Computed values

A neutral Mg interstitial ($\mathrm{Mg_{i}}$) in MgAl$_{4}$O$_{7}$ [C2/c] (48-site supercell) was studied in DSH, where its theoretical largest spacing between adjacent energy levels near the Fermi level equals 4.790 eV and its theoretical energy gap between occupied and unoccupied states equals 3.792 eV.

Within r2SCAN, Pt$_{5}$Ge$_{2}$ [C2/c] is found to have a bulk modulus K of 193 GPa.

nickel selenite [C2/m] was studied in r2SCAN+U+rVV10, where its electric field gradient V$_{zz}$ at Ni equals 5.99 ×10²¹ V/m², its EFG asymmetry parameter η at the Ni site equals 0.61, its modulus of the nickel nuclear quadrupole coupling e²Qq/h equals 23.5 MHz, its highest NQR transition frequency for Ni equals 12.4 MHz, its electric field gradient V$_{zz}$ at Se equals -37.3 ×10²¹ V/m² and its EFG asymmetry parameter η at the Se site equals 0.03.

YCuS$_{2}$ [P2/m] was studied in r2SCAN, where its theoretical E$_{g}$ (direct) equals 1.73 eV.

YSc$_{3}$Zr$_{2}$N$_{6}$ [C2/m] was studied in HSE06, where its theoretical bandgap energy equals 0.0 eV.

AgLiZnTe$_{2}$ [P3m1] was studied in PBEsol, where its lowest zone-centre optic mode frequency (negative when imaginary) equals 32.87 cm⁻¹.

Within optPBE-vdW, Pt2ZrTeSe5 [Cm] is found to have a directionally averaged hole effective mass (harmonic mean) of 0.738 m_0.

Y$_{10}$Sn$_{3}$Te$_{3}$ [P-62m] was studied in r2SCAN, where its (ρλ)_max (worst transport axis) equals 44.5 ×10⁻¹⁶ Ω m² and its current spin polarization equals 52 %.